Within rVV10, rhombohedral Hf<sub>2</sub>S<sub>3</sub> (hafnium sulfide) (#166) is found to have a volume of 20.7 Å^3/atom.